Computed values

When the Pm(0001) (P63/mmc)/HfO2(101) (P42/nmc) interface is calculated with r²SCAN+rVV10 with HSE06 band edges (remark: this method failed a lab check: a barrier's change between two metals on one substrate; 4f levels left out), the electron injection barrier is 0.34 eV and the hole injection barrier is 5.96 eV. When the Ag(111) (Fm-3m)/GaF3(0001) (R-3c) interface, coincidence cell 2 is calculated with r²SCAN+rVV10 with HSE06 band edges (remark: this method failed a lab check: a barrier's change between two metals on one substrate), the electron injection barrier is 2.82 eV and the hole injection barrier is 4.95 eV. When Yb3Ge5 on a Ga2AsSb(001) substrate is calculated with r²SCAN with HSE06 band edges (remark: this method failed a lab check: a barrier's change between two contacts on one III–V crystal; this method failed a lab check: a barrier's change between two nitrides or other such compounds on Si or Ge), the electron injection barrier is -0.07 eV and the hole injection barrier is 0.49 eV. When Zr3In on a GaAs(110) substrate is calculated with r²SCAN with HSE06 band edges (remark: this method failed its lab check), the electron injection barrier is 0.56 eV and the hole injection barrier is 0.66 eV. We ran r²SCAN+rVV10 with HSE06 band edges on the CaTi2O4(001) (Cmcm)/Y2Si2O7(010) (C2/m) interface (remark: this method failed a lab check: a barrier's change between two metals on one substrate) and found that its electron injection barrier is 1.40 eV and its hole injection barrier is 5.21 eV. We ran r²SCAN with HSE06 band edges on PtSi on a Si(100) substrate, with Sb segregated at the interface (remark: this method failed its lab check) and found that its electron injection barrier is 0.62 eV and its hole injection barrier is 0.50 eV. We ran r²SCAN with HSE06 band edges on TiSi2 on an InP(100) substrate (remark: this method failed a lab check: a barrier's change between two contacts on one III–V crystal; this method failed a lab check: a barrier's change between two nitrides or other such compounds on Si or Ge) and found that its electron injection barrier is 0.33 eV and its hole injection barrier is 1.01 eV. We ran r²SCAN+rVV10 with HSE06 band edges on the NiTe2/monolayer GeS junction (remark: this method failed a lab check: a barrier's change between two contacts, against spectra) and found that its electron injection barrier is 1.345 eV and its hole injection barrier is 1.055 eV.